At the r²SCAN level, zincblende GaP [F-43m] shows a unit-cell volume (8 atoms) of 162.1 Å³.

At the HSE06+D3 level, Cs7AsS2 [Immm] shows a volume of the conventional unit cell (Z = 2) of 828.8 Å³.

According to r2SCAN+rVV10, AuBi2 [P-3m1] has a cell volume V of 83.67 Å³ and a number of atoms in the cell of 3.

According to r²SCAN, YbCd2P2 [P-3m1] has a unit cell volume of 109.1 Å³ and a number of atoms in the cell of 5.